Simulation summary

formula  space group  method  elastic stiffness constant C44 [GPa]  elastic stiffness constant C55 [GPa]  elastic stiffness constant C66 [GPa]
HoAuAl  Pnma  r²SCAN  73.4  42.4  47.4